Simulation summary

NiIn6Bi2 (space group P-62m, #189) / GGA-PBEsol / unit-cell volume: 225.2 Å³ / number of formula units Z: 1
Ag3Rh (space group Pm-3m, #221) / GGA-PBE / unit-cell volume: 67.25 Å³ / number of formula units Z: 1 / volume per atom: 16.81 Å³
LiBaGe2 (space group Pnma, #62) / GGA-PBE / unit-cell volume (16 atoms): 414.7 Å³
SrTiO3 (space group P63/mmc, #194) / GGA-PBE / unit-cell volume: 379.2 Å³ / number of formula units Z: 6
Nb3Br8 (space group P-3m1) / rVV10 / unit-cell volume (Z = 2): 578.6 Å³ / volume per atom: 26.30 Å³
As2Te2Se (space group R-3m) / r²SCAN / unit-cell volume (hexagonal axes, Z = 3): 417.6 Å³ / volume per atom: 27.84 Å³
zincblende Si0.5Ge0.5 / r²SCAN / unit-cell volume: 171.8 Å³ / number of atoms in the cell: 8
Cd6S5Se (space group P3m1, #156) / PBE+D3(BJ) / unit-cell volume: 309.1 Å³ / number of formula units Z: 1
LaLuAl2O6 (space group I-42m, #121) / SevenNet-l3i5 (machine-learned potential) / unit-cell volume: 211.5 Å³ / number of atoms in the cell: 20 / volume per atom: 10.58 Å³
RhAgTe4 (space group P2/m, #10) / MS1 / unit-cell volume (6 atoms): 156.6 Å³
BaZr4N6 (space group Cmcm) / r²SCAN / unit-cell volume (Z = 4): 612.5 Å³
Al2TeSe (space group R3m, #160) / RPBE+D3 / unit-cell volume (hexagonal axes): 342.8 Å³ / number of formula units Z: 3
CsAuS (space group Cmcm, #63) / BEEF-vdW / unit-cell volume (12 atoms): 444.2 Å³
MnScN2 (space group Pmc21, #26) / r²SCAN / unit-cell volume: 335.4 Å³ / number of formula units Z: 8
Nb4Mo3Fe (space group Pmmm, #47) / MACE-MPA-0 (machine-learned potential) / unit-cell volume: 131.3 Å³ / number of formula units Z: 1
TaNi6Zn (space group P-6m2, #187) / r²SCAN / unit-cell volume (8 atoms): 92.08 Å³
beta-Sn (space group I41/amd, #141) / GFN1-xTB (tight binding) / unit-cell volume (4 atoms): 88.91 Å³
Zr2VCo2Cu (space group C2/m) / r²SCAN / unit-cell volume (Z = 2): 173.8 Å³
ordered In0.5Ga0.5Se0.5Te0.5 (space group Fmmm, #69) / SevenNet-0 (machine-learned potential) / unit-cell volume: 944.7 Å³ / number of atoms in the cell: 32
AgAsSe2 (space group R3m) / GGA-PBEsol / unit-cell volume (hexagonal axes): 251.2 Å³ / number of atoms in the cell: 12
Ba3PdO4 (space group I4/mmm, #139) / GGA-PBEsol / unit-cell volume (16 atoms): 281.1 Å³
PdSnF6 (space group R-3) / r²SCAN / unit-cell volume (hexagonal axes): 338.4 Å³ / number of formula units Z: 3
KLi2LaP2 (space group P-3m1) / r²SCAN / unit-cell volume (6 atoms): 139.2 Å³
HfCuP (space group P-6m2, #187) / GGA-PBEsol / unit-cell volume (3 atoms): 43.42 Å³